Calculated properties

Crystal  Symmetry  System  Method  Remark  Result
Ni1 Se7 Ta2  No. 12  electrons as charge carriers  r²SCAN+SOC  The undoped crystal's own electrons and holes change the coefficient by 10 μV/K or more up to 10²⁰ per cm³ at 300 K, up to 10²⁰ at 600 K and up to 10²¹ at 900 K, and the second set's often at heavier doping and lower temperature too. Those values, of which some even have their sign reversed, hang on the overlap, and on giving electrons and holes the same relaxation time. r2SCAN can close a real gap. HSE06 gives these bands no gap  highest power factor over relaxation time (300 K) 2.5 ×10¹⁰ W/(m K² s); highest power factor over relaxation time (600 K) 3.2 ×10¹⁰ W/(m K² s); highest power factor over relaxation time (900 K) 2.7 ×10¹⁰ W/(m K² s)
Li2In2GeS6  Cc  holes  r²SCAN+SOC  -  highest power factor over relaxation time (300 K) 8.3 ×10¹⁰ W/(m K² s); highest power factor over relaxation time (600 K) 18 ×10¹⁰ W/(m K² s)
ordered AgIn<sub>0.5</sub>Ga<sub>0.5</sub>Te<sub>2</sub>  No. 121  holes  r²SCAN+SOC  The undoped crystal's own electrons and holes change the coefficient by 10 μV/K or more up to 10¹⁸ per cm³ at 300 K, up to 10¹⁹ at 600 K and up to 10²⁰ at 900 K, and the second set's often at heavier doping and lower temperature too. Those values, of which some even have their sign reversed, hang on the gap, and on giving electrons and holes the same relaxation time. r2SCAN usually makes a gap too narrow. HSE06 gives these bands a gap of 0.43 eV  highest power factor over relaxation time (300 K) 5.5 ×10¹⁰ W/(m K² s); highest power factor over relaxation time (600 K) 22 ×10¹⁰ W/(m K² s); highest power factor over relaxation time (900 K) 41 ×10¹⁰ W/(m K² s)
F1 S1 Sm1  No. 129  holes  hybrid DFT (HSE06)  -  highest power factor over relaxation time (300 K) 17 ×10¹⁰ W/(m K² s); highest power factor over relaxation time (600 K) 35 ×10¹⁰ W/(m K² s); highest power factor over relaxation time (900 K) 57 ×10¹⁰ W/(m K² s)
Ba1 Mg2 O7 Si2  No. 15  holes  HSE06+SOC  The holes are so heavy that they may hop rather than move in bands, which the calculation assumes  highest power factor over relaxation time (300 K) 4.1 ×10¹⁰ W/(m K² s)
AgH<sub>3</sub>C<sub>5</sub>O<sub>3</sub>S  No. 2  holes  r²SCAN+SOC  -  highest power factor over relaxation time (300 K) 8.6 ×10¹⁰ W/(m K² s); highest power factor over relaxation time (600 K) 12 ×10¹⁰ W/(m K² s); highest power factor over relaxation time (900 K) 12 ×10¹⁰ W/(m K² s)
Ba2CaIn2As4  C2/m  electrons  r²SCAN+SOC  The undoped crystal's own electrons and holes change the coefficient by 10 μV/K or more up to 10¹⁸ per cm³ at 600 K and up to 10¹⁹ at 900 K, and the second set's often at heavier doping and lower temperature too. Those values hang on the gap, and on giving electrons and holes the same relaxation time. r2SCAN usually makes a gap too narrow. HSE06 gives these bands a gap of 0.76 eV  highest power factor over relaxation time (300 K) 6.9 ×10¹⁰ W/(m K² s); highest power factor over relaxation time (600 K) 19 ×10¹⁰ W/(m K² s); highest power factor over relaxation time (900 K) 30 ×10¹⁰ W/(m K² s)
Cr2 O8 Pb1 Tl2  No. 166  electrons as charge carriers  r²SCAN+SOC  -  highest power factor over relaxation time (300 K) 7.5 ×10¹⁰ W/(m K² s); highest power factor over relaxation time (600 K) 15 ×10¹⁰ W/(m K² s); highest power factor over relaxation time (900 K) 24 ×10¹⁰ W/(m K² s)